crystal & symmetry & case & theory & result \\
\hline
Bi$_2$GeS$_4$ & #166 & Bi 4f core level, reference: bismuth, in space group 166 & DFT-r2SCAN & binding energy below the valence band edge 157.66 eV; XPS chemical shift 0.66 eV; initial-state shift 0.26 eV; final-state relaxation component of ΔBE 0.40 eV \\
In5SnBi4 & P4/mmm & - & r2SCAN+rVV10 & average volume per atom 28.7 Å³ per atom \\